| Compound | Space group | Case | Method | Result |
|---|---|---|---|---|
| monoclinic Ni$_3$Sn$_4$ | #12 | - | r2SCAN | maximum ρλ over the transport axes 24.7 ×10⁻¹⁶ Ω m² |
| orthorhombic BaLaAuSeS$_2$ | #63 | substitutional Nd impurity at the La site, Δμ at the growth limit of lowest defect ΔH$_f$ | r2SCAN+rVV10 with HSE06 band edges | defect formation energy at the valence band maximum (q = +2) 0.80 eV; defect formation energy at the valence band maximum (q = 0) 0.07 eV |